Calculated properties

[PET-MAD-S 1.6 (machine-learned potential)] hexagonal Nb5Si3: unit-cell volume = 259.0 Å³, number of atoms in the cell = 16
[hybrid DFT (HSE06)] tetragonal Mg2AsBr in I-42d, #122: unit-cell volume (Z = 4) = 459.5 Å³
[DFT (r2SCAN)] tetragonal TaPt4Al5 in P4/mmm, #123: unit-cell volume = 148.1 Å³, number of formula units Z = 1, volume per atom = 14.81 Å³
[rev-vdW-DF2] rhombohedral ReTe2 in R3m, #160: unit-cell volume (hexagonal axes, 9 atoms) = 234.0 Å³
[BEEF-vdW] tetragonal Ru2FePd5 in I4/mmm, #139 (remark: not the ground state): unit-cell volume = 238.2 Å³, number of formula units Z = 2
[vdW-DF-cx] tetragonal AgZn2GaO4 in I-42m, #121: unit-cell volume = 203.9 Å³, number of formula units Z = 2
[PBE0+SOC] tetragonal MgIn2SnAs4 in I-42m, #121: unit-cell volume = 447.7 Å³, number of atoms in the cell = 16
[DFT (r2SCAN)] tetragonal Ta2Au in I4/mmm, #139: unit-cell volume = 105.4 Å³, number of atoms in the cell = 6